First-principles data

Compound & Symmetry & Method & Magnetic moment [Bohr magnetons per atom] \\
\hline
KTaN2 & P4/nmm & r2SCAN & 0.00 \\
Mg2SnGeP4 & I-4 & r2SCAN & 0.00 \\
tetragonal Zn$_3$SrO$_4$ & No. 121 & HSE06 & 0.00 \\
tetragonal Au$_3$Na$_2$KH$_9$ & No. 139 & r2SCAN & 0.00 \\
rhombohedral AlScB$_2$ & No. 160 & r2SCAN & 0.00 \\
rhombohedral Cs$_4$GeBr$_3$Cl$_3$ & No. 161 & r2SCAN+rVV10 & 0.00 \\
cubic Zn$_2$MgGd & No. 225 & r2SCAN & 0.00 \\
rhombohedral FeO$_3$H$_3$ & No. 161 & r2SCAN+rVV10 & 0.00 \\
trigonal Mo$_2$MgCaO$_8$ & No. 164 & r2SCAN & 0.00 \\
CaPt3As & P4/nmm & r2SCAN & 0.00 \\
CaLu2PbPo2 & P-3m1 & PBEsol & 0.00 \\
rhombohedral Ga$_4$GeSiS$_4$ & No. 160 & r2SCAN+rVV10 & 0.00 \\
monoclinic Ni$_2$Li$_2$TeO$_6$ & No. 12 & r2SCAN+U & 0.00 \\
orthorhombic AuKSe & No. 63 & r2SCAN+rVV10 & 0.00 \\
BaB2O3F2 & P3 & PBE & 0.00 \\
SrY2O4 & Pnma & HSE06 & 0.00 \\
orthorhombic CuKF$_4$ & No. 57 & r2SCAN+rVV10 & 0.00 \\
orthorhombic AuCuSc & No. 63 & r2SCAN & 0.00 \\
hexagonal NaPF$_6$ & No. 173 & r2SCAN+rVV10 & 0.00 \\
hexagonal V$_2$CsF$_6$ & No. 194 & r2SCAN+U & 0.00 \\
YAl4B & P6/mmm & r2SCAN & 0.00 \\
Sc2HfNi2Ge3 & Cmcm & r2SCAN & 0.00 \\
orthorhombic PdS2 & Pbca & r2SCAN+rVV10 & 0.00 \\
rhombohedral RhMnTlSe$_3$ & No. 160 & r2SCAN & 0.00 \\